When L12 ScIn3 is calculated with CHGNet 0.3.0 (machine-learned potential), the volume of the unit cell (4 atoms) is 95.65 Å³.
When CoNiCu (No. 5) is calculated with EAM (force field), the cell volume V is 135.1 Å³, the number of formula units Z is 4 and the volume per atom is 11.26 Å³.
When Sr2ZnO2Cl2 (No. 139) is calculated with r2SCAN+rVV10, the cell volume is 247.9 Å³, the number of atoms in the cell is 14 and the volume per atom is 17.71 Å³.
We ran MACE-MPA-0 (machine-learned potential) on Cr4Fe8AlGa3 (No. 215) and found that its unit-cell volume is 200.2 Å³ and its number of formula units Z is 1.
We ran hybrid DFT (HSE06) on Ba3P6O6N8 (No. 147) and found that its cell volume (Z = 1) is 302.4 Å³ and its volume per atom is 13.15 Å³.
When Ge3N4 (Pbcn) is calculated with DFT (r2SCAN), the conventional cell volume is 369.0 Å³ and the number of formula units Z is 4.
When InGa2N3 (No. 119) is calculated with PBE+D3(BJ), the unit cell volume is 156.0 Å³ and the number of formula units Z is 2.
We ran DFT-PBEsol on MoP2 (P21) and found that its unit cell volume (6 atoms) is 86.38 Å³.